At the r²SCAN with spin–orbit coupling level, holes in LaRhO3 (space group Pnma) (remark: The undoped crystal's own electrons and holes change the coefficient by 10 μV/K or more up to 10¹⁸ per cm³ at 600 K and up to 10¹⁹ at 900 K, and the second set's often at heavier doping and lower temperature too. Those values, of which some even have their sign reversed, hang on the gap, and on giving electrons and holes the same relaxation time. r2SCAN usually makes a gap too narrow. HSE06 gives these bands a gap of 2.12 eV) shows a (PF/τ)_max (300 K, abs(S) ≥ 100 μV/K) of 7.4 ×10¹⁰ W/(m K² s).
According to HSE06 with spin–orbit coupling, hole transport in LBO (LiB3O5) has a maximum PF/τ at 300 K of 7.7 ×10¹⁰ W/(m K² s), a maximum PF/τ at 600 K of 12 ×10¹⁰ W/(m K² s) and a maximum PF/τ at 900 K of 13 ×10¹⁰ W/(m K² s).
At the r²SCAN with spin–orbit coupling level, hole transport in Bi4PbTe7 (space group P-3m1) (remark: The undoped crystal's own electrons and holes change the coefficient by 10 μV/K or more up to 10¹⁹ per cm³ at 300 K, up to 10²⁰ at 600 K and up to 10²⁰ at 900 K, and the second set's often at heavier doping and lower temperature too. Those values hang on the gap, and on giving electrons and holes the same relaxation time. r2SCAN usually makes a gap too narrow. HSE06 gives these bands a gap of 0.07 eV) shows a maximum PF/τ at 300 K of 13 ×10¹⁰ W/(m K² s).
According to HSE06 with spin–orbit coupling, free carriers (electrons) in Nb8Cu2O21 (space group C2/m) has a maximum PF/τ at 300 K of 11 ×10¹⁰ W/(m K² s), a maximum PF/τ at 600 K of 13 ×10¹⁰ W/(m K² s) and a maximum PF/τ at 900 K of 14 ×10¹⁰ W/(m K² s).
According to r²SCAN with spin–orbit coupling, free carriers (electrons) in rutile SnO2 has a maximum PF/τ at 300 K of 1.9 ×10¹⁰ W/(m K² s), a maximum PF/τ at 600 K of 5.3 ×10¹⁰ W/(m K² s) and a maximum PF/τ at 900 K of 9.7 ×10¹⁰ W/(m K² s).
According to r²SCAN with spin–orbit coupling, electrons in BiMg2O2(AsO4) (space group Cmcm) has a maximum PF/τ at 300 K of 11 ×10¹⁰ W/(m K² s), a maximum PF/τ at 600 K of 20 ×10¹⁰ W/(m K² s) and a maximum PF/τ at 900 K of 26 ×10¹⁰ W/(m K² s).
At the r²SCAN with spin–orbit coupling level, free carriers (electrons) in antifluorite Rb2O shows a maximum PF/τ at 300 K of 2.5 ×10¹⁰ W/(m K² s), a maximum PF/τ at 600 K of 6.9 ×10¹⁰ W/(m K² s) and a maximum PF/τ at 900 K of 12 ×10¹⁰ W/(m K² s).
At the r²SCAN with spin–orbit coupling level, holes in MgTa2S4 (space group Imm2) (remark: The undoped crystal's own electrons and holes change the coefficient by 10 μV/K or more up to 10¹⁸ per cm³ at 300 K, up to 10¹⁹ at 600 K and up to 10²⁰ at 900 K, and the second set's often at heavier doping and lower temperature too. Those values, of which some even have their sign reversed, hang on the gap, and on giving electrons and holes the same relaxation time. r2SCAN usually makes a gap too narrow. HSE06 gives these bands a gap of 0.48 eV) shows a (PF/τ)_max (300 K, abs(S) ≥ 100 μV/K) of 3.5 ×10¹⁰ W/(m K² s), a (PF/τ)_max (600 K, abs(S) ≥ 100 μV/K) of 14 ×10¹⁰ W/(m K² s) and a (PF/τ)_max (900 K, abs(S) ≥ 100 μV/K) of 32 ×10¹⁰ W/(m K² s).